Compound & Space group & Functional & Highest thickness-shear piezoelectric coupling K² [%] & Maximum effective transverse piezoelectric coefficient e_31,f [C m⁻²] & Largest energy harvesting figure of merit e_31,f²/ε [GPa] \\
\hline
Sm3GaO6 & Cmc21, no. 36 & r²SCAN & 1.6 & 0.38 & 1.2 \\
Al7Te10 & R32, no. 155 & r2SCAN+rVV10 and r2SCAN & 0.2 & 0.07 & 0.06 \\
GaAl3Sb4 & P-43m & r2SCAN+rVV10 and r2SCAN & 0.3 & 0.12 & 0.1 \\
SrCrSeO6 & C2 & r2SCAN and HSE06 & 7.2 & 0.78 & 4.8 \\
Ag5AuF8 & I-4 & r²SCAN & 5.3 & 0.37 & 1.5 \\
Ho3CuGeS7 & P63, no. 173 & r²SCAN & 27.3 & 1.80 & 17.1 \\
Cu2ZnSiSeS3 & Cm, no. 8 & r²SCAN & 0.3 & 0.10 & 0.1 \\
PbRe2O8 & P31m, no. 157 & r²SCAN & 15.4 & 0.62 & 2.7 \\